formula, symmetry, system, functional, result
U2RhIn8, "P4/mmm, No. 123", "(113)-oriented surface, terminated by 2 In over UIn", DFT-r2SCAN, local magnetic moment of the topmost U atoms 2.77 Bohr magnetons
Mn3As, Cmcm, "(010) surface, ending in Mn over As", DFT-r2SCAN, local magnetic moment of the topmost Mn atoms 4.23 Bohr magnetons
Ga2V2O7, "C2/c, No. 15", "(10-1)-oriented surface, terminated by 2 O over V (out of GaV), Ga (out of GaV) and O", r²SCAN+U, local magnetic moment of the topmost V atoms 0.72 Bohr magnetons
ytterbium ruthenate pyrochlore, -, "(100)-oriented surface, terminated by a half layer of Yb2Ru2 over O", DFT-r2SCAN, local magnetic moment of the topmost Yb atoms 0.62 Bohr magnetons; local magnetic moment of the topmost Ru atoms 0.36 Bohr magnetons
GdLuO3, "Pnma, No. 62", "(001)-oriented surface, terminated by 2 O over O", DFT-r2SCAN, local magnetic moment of the topmost Gd atoms 6.82 Bohr magnetons
Fe3B2, "P4/mbm, No. 127", "(201)-oriented surface, terminated by B over Fe", DFT-r2SCAN, local magnetic moment of the topmost Fe atoms 2.42 Bohr magnetons
ZrCrP, "Pnma, No. 62", "(001)-oriented surface, terminated by Zr over P", DFT-r2SCAN, local magnetic moment of the topmost Cr atoms 3.14 Bohr magnetons
In2Cr3O8, "C2/m, No. 12", "(100)-oriented surface, terminated by In over 2 O", DFT-r2SCAN, local magnetic moment of the topmost Cr atoms 2.11 Bohr magnetons